Calculated properties

1. monoclinic Na2LiSi3 (C2/c): r2SCAN meta-GGA volume of the unit cell (Z = 16) 2098 Å³
2. orthorhombic MgZr2In (Cmmm): HISS volume of the unit cell (Z = 2) 174.3 Å³
3. CsTaO3 (Pm-3m): HSE06 hybrid DFT volume of the unit cell (5 atoms) 68.81 Å³
4. Rh3Ag2 (R-3m): GGA-PBEsol volume of the unit cell (hexagonal axes, 15 atoms) 219.5 Å³, volume per atom 14.63 Å³
5. Tl2Al2Se3Te (Pm): SevenNet-l3i5+D3(BJ) (machine-learned potential) volume of the unit cell 230.5 Å³, number of formula units Z 1, volume per atom 28.82 Å³
6. tetragonal Mn3Pd12Cd (P4/mmm): r2SCAN meta-GGA volume of the unit cell 241.6 Å³, number of atoms in the cell 16
7. orthorhombic GeTe2 (Ibam): r2SCAN+rVV10 volume of the unit cell 414.7 Å³, number of formula units Z 4
8. K2HfWO6 (Fm-3m): r2SCAN50 volume of the unit cell (40 atoms) 498.1 Å³, volume per atom 12.45 Å³
9. LaY2Rh3C6 (C2): r2SCAN meta-GGA volume of the unit cell 334.7 Å³, number of atoms in the cell 24
10. cadmoselite (CdSe): r2SCAN meta-GGA volume of the unit cell (4 atoms) 115.5 Å³
11. Zn2WO5 (P21/c): r2SCAN meta-GGA volume of the unit cell 379.8 Å³, number of formula units Z 4
12. wurtzite BP: GFN1-xTB (tight binding) volume of the unit cell (Z = 2) 47.93 Å³
13. orthorhombic HfTaSi2 (Pmmm): MACE-MPA-0 (machine-learned potential) volume of the unit cell 66.34 Å³, number of formula units Z 1, volume per atom 16.58 Å³
14. orthorhombic Be4TeSe3 (Amm2): GFN1-xTB (tight binding) volume of the unit cell 306.3 Å³, number of formula units Z 2, volume per atom 19.14 Å³
15. monoclinic CoNi3Al2 (P2/m): r2SCAN meta-GGA volume of the unit cell 68.67 Å³, number of atoms in the cell 6, volume per atom 11.45 Å³
16. tetragonal ZrVSi (P4/nmm): PET-OMat-S (machine-learned potential) volume of the unit cell 98.58 Å³, number of atoms in the cell 6
17. cubic ScNi4Cu (F-43m): GGA-PBEsol volume of the unit cell (24 atoms) 290.0 Å³
18. tetragonal TaAsO5 (P4/nmm): r2SCAN meta-GGA volume of the unit cell 178.6 Å³, number of formula units Z 2, volume per atom 12.76 Å³
19. monoclinic InAl4N5 (Cc): HSE06 hybrid DFT volume of the unit cell 449.6 Å³, number of atoms in the cell 40
20. monoclinic KO2I (C2/c): MACE-MPA-0 (machine-learned potential) volume of the unit cell (Z = 4) 361.7 Å³, volume per atom 22.61 Å³
21. monoclinic Li2Pb2S3 (C2/m): r2SCAN meta-GGA volume of the unit cell 322.7 Å³, number of formula units Z 2
22. Sr3Pt4Si4 (Immm): r2SCAN meta-GGA volume of the unit cell 455.8 Å³, number of formula units Z 2
23. orthorhombic CsKSr2Cl6 (Pmmn): r2SCAN+rVV10 volume of the unit cell 632.0 Å³, number of atoms in the cell 20, volume per atom 31.60 Å³
24. MgTiO3 (P-1): HSE06 hybrid DFT volume of the unit cell (Z = 2) 142.2 Å³